Calculated properties

Within r2SCAN, MgZr₂Pt₂ [P4/mbm, no. 127] is found to have a shear modulus of 48.2 GPa, a Young's modulus of 130 GPa, a Poisson ratio of 0.35, a density of 10.2 g/cm³, a hydrostatic bulk modulus of 145 GPa and a universal anisotropy index of 0.49. Within HSE06, the Ir 4f7/2 XPS peak of In₇GeIrO₈ [F4̄3m, no. 216] is found to have a binding energy from the valence band top of 58.06 eV. ordered Hf₀.₅Zr₀.₅Cu [P4/mmm, no. 123] was studied in r2SCAN, where its reflectance (450 nm) equals 43 %, its reflectance (550 nm) equals 48 %, its reflectance (633 nm) equals 52 % and its reflectance (650 nm) equals 53 %. Within r2SCAN, KAsSe₂ [Cc, no. 9] is found to have a formation energy of -0.7 eV/atom. Gd₂WO₆ [C2/c, no. 15] was studied in r2SCAN, where its hole mass (along c) equals 0.97 m_e. P replacing S (PS) in ordered Mg₀.₇₅Zn₀.₂₅S [Pmn2₁, no. 31] was studied in r2SCAN, against HSE06's band edges, where its peak energy of the acceptor's emission equals 1.93 eV and its defect's classical barrier to capture equals 1.67 eV. CdTe (lattice parameters and atomic positions from r2SCAN+rVV10) was studied in G0W0@PBE, where its calculated band gap equals 1.5 eV. Experimentally, it has a band gap of 1.45 eV (bulk). Within r2SCAN, CaAg8Al4 [I4/mmm] is found to have a plasma frequency of 4.69 eV, a rms Fermi velocity of 7.55 ×10⁵ m/s, a resistivity times mean free path of 18.4 ×10⁻¹⁶ Ω m², a lowest plasma frequency of 4.43 eV, a highest plasma frequency of 5.17 eV and a resistivity times mean free path along best axis of 14.9 ×10⁻¹⁶ Ω m². Rb₃Ho₃ThTe₈ [R3̄m, no. 166] was studied in r2SCAN+rVV10, where its electron density of states mass equals 0.70 m_e, its effective density of conduction states at 300 K equals 1.5e+19 per cm³, its distance to the next conduction band equals 0.05 eV, its hole mass equals 0.65 m_e, its hole density of states mass equals 1.5 m_e and its effective density of valence states at 300 K equals 4.6e+19 per cm³. VW₂Ir₉ [P4/mmm, no. 123] was studied in r2SCAN, where its nearest neighbours (W–Ir) equals 2.69 Å, its nearest neighbours (Ir–Ir) equals 2.72 Å and its nearest neighbours (V–Ir) equals 2.72 Å. In₂AlAs₂Sb [I4̄m2, no. 119] was studied in PBEsol, where its bulk modulus equals 55 GPa. Within r2SCAN, the HfO₂/Lu₃Fe interface (remark: a learned potential made the glass; this method failed a lab check: effective work function on HfO₂) is found to have an effective work function of 3.247 eV.